DFT results

[r2SCAN] Ba2SnWS6 [Pmn21]: density = 4.907 g/cm³, mean distance to the nearest neighbour = 2.557 Å, lattice constant a = 6.930 Å, lattice constant b = 6.803 Å, lattice constant c = 11.05 Å, mean distance from the W site to its 6 nearest neighbours = 2.452 Å
[r2SCAN] ordered ScMg₀.₇₅Zn₀.₂₅ [P4/mmm]: density = 3.00 g/cm³, energy above competing phases = 10 meV/atom, cohesive energy = 2.96 eV/atom, states at Fermi level = 0.97 per eV per atom
[r2SCAN] ordered SnTe₀.₈₇₅Se₀.₁₂₅ [R3m]: density = 6.16 g/cm³, energy above competing phases = 9 meV/atom, cohesive energy = 3.06 eV/atom
[r2SCAN+U] FeSrSbO₅ [C2/c] (remark: elastically unstable): density = 5.22 g/cm³
[r2SCAN+rVV10] amorphous Hf₀.₇₅Si₀.₂₅O₂ (remark: a learned potential made the glass): density = 7.561 g/cm³, Young's modulus = 131.420 GPa, mean coordination of the cations = 5.705, mean bond length = 2.017 Å, formation energy = -3.518 eV/atom
[r2SCAN] CdInGaTe4 [I-4]: density = 5.58 g/cm³, cohesive energy = 2.69 eV/atom
[r2SCAN+rVV10] amorphous HfSiZrOxNy (Hf:Si:Zr = 67:20:13, O:N = 73:27) (remark: a learned potential made the glass): density = 7.893 g/cm³, Young's modulus = 153.240 GPa, mean coordination of the cations = 5.685, mean bond length = 2.065 Å, formation energy = -2.981 eV/atom
[PBEsol] WLuBa₂O₆ [Fm3̄m]: density = 8.503 g/cm³, mean distance to the nearest neighbour = 2.180 Å, lattice constant a = 8.291 Å, mean distance from the Ba site to its 5 nearest neighbours = 2.933 Å
[r2SCAN+rVV10] Zn₉Rh₃As₇ [P1], spin polarization neglected: density = 7.20 g/cm³, cohesive energy = 3.07 eV/atom, states at Fermi level = 0.193 per eV per atom
[r2SCAN] MgLiSb [P6₃mc]: density = 3.47 g/cm³, cohesive energy = 2.57 eV/atom
[r2SCAN+rVV10] tetrafluorodiborane [P2₁/c]: density = 2.17 g/cm³, energy above competing phases = 139 meV/atom, cohesive energy = 5.19 eV/atom; vs measured: density = 1.92 g/cm³ (monoclinic, calculated from crystal structure)
[r2SCAN] LiTa3O8 [C2/c]: density = 8.18 g/cm³, energy above competing phases = -10 meV/atom, cohesive energy = 7.05 eV/atom
[HSE06+D3] SnAl₂MgO₆ [P3̄m1]: density = 4.333 g/cm³, mean distance to the nearest neighbour = 1.870 Å, lattice constant a = 3.070 Å, lattice constant c = 13.75 Å, mean distance from the Al site to its 4 nearest neighbours = 1.813 Å
[r2SCAN+rVV10] In2GeBi2 [C2/m]: density = 8.37 g/cm³, energy above competing phases = 160 meV/atom, cohesive energy = 2.76 eV/atom, states at Fermi level = 0.45 per eV per atom
[r2SCAN+U] Cs2Fe2VO5(PO4) [C2/m]: density = 4.16 g/cm³, energy above competing phases = 36 meV/atom
[r2SCAN] TiYSi [I4/mmm]: density = 4.40 g/cm³, energy above competing phases = 10 meV/atom, cohesive energy = 5.22 eV/atom, states at Fermi level = 0.46 per eV per atom
[r2SCAN+rVV10] amorphous Ge₀.₃₆Sb₀.₂₆Se₀.₃₈ (remark: a learned potential made the glass): density = 5.19 g/cm³
[r2SCAN] MoMn2B4 [Immm]: density = 6.92 g/cm³, cohesive energy = 5.71 eV/atom, states at Fermi level = 0.316 per eV per atom
[r2SCAN+rVV10] Ag₃LiTe [P4/nmm]: density = 7.40 g/cm³, energy above competing phases = 96 meV/atom, cohesive energy = 3.01 eV/atom, states at Fermi level = 0.20 per eV per atom
[vdW-DF-cx] InAsSe [Pnma]: density = 5.76 g/cm³, energy above competing phases = 45 meV/atom
[r2SCAN+rVV10] amorphous Ta65Bi13Si9Te13 oxide (remark: a learned potential made the glass): density = 6.937 g/cm³, Young's modulus = 74.382 GPa, mean coordination of the cations = 5.238, mean bond length = 1.977 Å, formation energy = -2.636 eV/atom
[r2SCAN] Hf₄CN₃ [Cmmm]: density = 13.49 g/cm³, energy above competing phases = 8 meV/atom, cohesive energy = 7.66 eV/atom, states at Fermi level = 0.26 per eV per atom
[r2SCAN+rVV10] amorphous HfLaAlOxNy (Hf:La:Al = 71:23:6, O:N = 64:36) (remark: a learned potential made the glass): density = 8.55 g/cm³
[r2SCAN+rVV10] amorphous SiOxNy (O:N = 50:50) (remark: a learned potential made the glass): density = 2.69 g/cm³